Mo₂Co₃Ni (space group P6̄m2, no. 187) | HSE12 | magnetic moment 1.33 μB per atom
BaBi₃Fe₃TiO₁₂ (space group R3, no. 146) | r2SCAN+U | magnetic moment 0.00 μB per atom
MgIr₂O₆ (space group P4₂/mnm, no. 136) | r2SCAN | magnetic moment 0.00 μB per atom
SrNiPdO₄ (space group Imma, no. 74) | r2SCAN+U | magnetic moment 0.29 μB per atom
AgGaTeSe (space group I2₁2₁2₁, no. 24) | HSE06+D3 | magnetic moment 0.00 μB per atom
L12 Mn₃Ir | revPBE+D3 | magnetic moment 0.34 μB per atom
Sc3S2 (space group R-3m) | r2SCAN | magnetic moment 0.17 μB per atom
BaRuCoO5 (space group C2/c), (110) surface, 10.4 Å film | PBEsol (remark: doubtful) | magnetic moment 0.20 μB per atom
Ru₄NiAu (space group P4/mmm, no. 123) | PBEsol (remark: doubtful) | magnetic moment 0.08 μB per atom
MnUI₆ (space group P3̄1m, no. 162) | r2SCAN+U+rVV10 | magnetic moment 0.00 μB per atom
TiV4Cr (space group P21/m) | r2SCAN | magnetic moment 0.02 μB per atom
Sr7Re4O19 (space group C2/m) | r2SCAN | magnetic moment 0.00 μB per atom